1. TiSi$_{2}$ (021) [Cmcm] on top of CaPtO$_{3}$ (110) [Cmcm]: r2SCAN+rVV10 (remark: this method failed a lab check: work of separation) work of separation 4.08 J/m²
2. NiGe (011) [Pnma] on top of NbB$_{2}$ (11$\bar{2}$0) [P6/mmm]: r2SCAN+rVV10 work of separation 3.01 J/m², shortest interatomic distance across the interface 2.13 angstrom, Φ(film) − Φ(substrate) 0.0218 eV
3. Fm-3m Rb2O(111) on R-3m GeSb2Te4(0001): r2SCAN+rVV10 work of separation 0.34 J/m², shortest interatomic distance across the interface 3.63 angstrom, interfacial dipole -2.43 eV
4. PtO$_{2}$ (010) [Pnnm] on top of ZrO$_{2}$ (111) [Fm$\bar{3}$m]: r2SCAN+rVV10 work of separation 2.44 J/m², shortest interatomic distance across the interface 1.97 angstrom, interfacial dipole 1.61 eV
5. Cmcm MgTi2O5(110) on Cmcm Ca3VN3(100): r2SCAN+rVV10 work of separation 1.18 J/m², shortest interatomic distance across the interface 1.93 angstrom, interfacial dipole 1.60 eV
6. MoN (10$\bar{1}$0)/Rh (111) interface: r2SCAN+rVV10 work of separation 3.41 J/m², work of adhesion (capped at twice the metal surface energy) 3.41 J/m², angle of contact 74 °, interlayer distance at the interface 1.66 angstrom
7. SrO (100) [Fm$\bar{3}$m] on top of SnO$_{2}$ (100) [P4$_{2}$/mnm]: r2SCAN+rVV10 work of separation 0.560 J/m², shortest interatomic distance across the interface 2.61 angstrom, interfacial dipole -1.91 eV
8. Fm-3m CeO2(110) on R3c BiFeO3(11-20): r2SCAN+rVV10 work of separation 1.88 J/m², shortest interatomic distance across the interface 2.19 angstrom, interfacial dipole -2.51 eV
9. GaP (111)B [F$\bar{4}$3m] on top of AlAs (111)A [F$\bar{4}$3m], coincidence cell 3: r2SCAN+rVV10 work of separation 2.49 J/m², shortest interatomic distance across the interface 2.36 angstrom, interfacial dipole 0.41 eV
10. Ag (111) [Fm$\bar{3}$m] on top of Ca$_{2}$Ge (100) [Pnma]: r2SCAN+rVV10 (remark: this method failed a lab check: work of separation) work of separation 1.16 J/m²
11. Ag (111) [Fm$\bar{3}$m] on top of GeF$_{2}$ (101) [P2$_{1}$2$_{1}$2$_{1}$]: r2SCAN+rVV10 (remark: this method failed a lab check: work of separation) work of separation 0.47 J/m²
12. R-3c Ti2O3(11-20) on P-421m AgYTe2(101): r2SCAN+rVV10 (remark: this method failed a lab check: work of separation) work of separation 1.11 J/m²
13. Pd(001) on Y2Si2O7(111) (thortveitite structure): r2SCAN+rVV10 (remark: this method failed a lab check: a work of adhesion's change between two substrates) work of separation 1.02 J/m², work of adhesion (capped at twice the metal surface energy) 1.02 J/m², angle of contact 121 °
14. Si$_{3}$Ge (112) [P$\bar{4}$m2] [diamond structure (110)] on top of BiVO$_{4}$ (010) [Pbcn]: r2SCAN+rVV10 work of separation 1.45 J/m², shortest interatomic distance across the interface 1.66 angstrom, interfacial dipole -0.108 eV
15. SnO (001) [P4/nmm] on top of SrHfO$_{3}$ (010) [Pnma]: r2SCAN+rVV10 work of separation 0.44 J/m², shortest interatomic distance across the interface 3.18 angstrom, interfacial dipole 0.03 eV
16. MgF$_{2}$ (101)/Au (111) interface: r2SCAN+rVV10 (remark: this method failed a lab check: a work of adhesion's change between two substrates) work of separation 0.420 J/m², work of adhesion (capped at twice the metal surface energy) 0.421 J/m², angle of contact 131 °
17. P63/mmc Er(10-10) on Cmcm TaB(111): r2SCAN+rVV10 work of separation 3.47 J/m², shortest interatomic distance across the interface 2.64 angstrom, Φ(film) − Φ(substrate) -0.848 eV
18. I4/mmm TaNi2(001) on Fm-3m HgPo(100): r2SCAN+rVV10 work of separation 3.00 J/m², shortest interatomic distance across the interface 2.75 angstrom, Φ(film) − Φ(substrate) 0.57 eV
19. CdS (110) [F$\bar{4}$3m] on top of HgCdO$_{2}$ (11$\bar{1}$) [C2/m]: r2SCAN+rVV10 work of separation 0.607 J/m², shortest interatomic distance across the interface 2.28 angstrom, interfacial dipole 0.569 eV
20. CaO (001)/Au (111) interface: r2SCAN+rVV10 (remark: this method failed a lab check: a work of adhesion's change between two substrates) work of separation 0.87 J/m², work of adhesion (capped at twice the metal surface energy) 0.87 J/m², angle of contact 107 °
21. Pm-3m Ni3Ge(111) on Fm-3m Ni(111): r2SCAN+rVV10 work of separation 4.45 J/m², shortest interatomic distance across the interface 2.47 angstrom, Φ(film) − Φ(substrate) 0.121 eV
22. NiSb (10$\bar{1}$0) [P6$_{3}$/mmc] on top of Hf$_{3}$Te$_{2}$ (001) [I4/mmm]: r2SCAN+rVV10 work of separation 0.363 J/m², shortest interatomic distance across the interface 3.50 angstrom, Φ(film) − Φ(substrate) 0.611 eV
23. NaMgAs (001) [P4/nmm] on top of Cu$_{2}$MgSiS$_{4}$ (010) [Pmn2$_{1}$]: r2SCAN+rVV10 work of separation 0.34 J/m², shortest interatomic distance across the interface 2.37 angstrom, interfacial dipole -0.95 eV
24. W$_{5}$Si$_{3}$ (110) [I4/mcm] on top of NiS (11$\bar{2}$0) [R3m]: r2SCAN+rVV10 work of separation 3.03 J/m², shortest interatomic distance across the interface 2.25 angstrom, Φ(film) − Φ(substrate) -0.85 eV